{"formula": "iron oxide Fe2O3", "sg": "R-3c, no. 167", "xc": "BEEF-vdW", "volume of the unit cell (hexagonal axes, Z = 6) [Å³]": 268.5, "volume per atom [Å³]": 8.949}
{"formula": "SrLa2Cu3Ag3 intermetallic", "sg": "P-62m, no. 189", "xc": "DFT-PBEsol", "unit cell volume (9 atoms) [Å³]": 201.0}